| formula | space group | method | hole density-of-states effective mass [m_e] | hole effective density of states (Nv) at 300 K [per cm³] | energy separation ΔE to the next valence band [eV] |
|---|---|---|---|---|---|
| Cu₂HfSe₃ | No. 11 | r2SCAN+rVV10 | 3.9 | 1.9e+20 | 0.52 |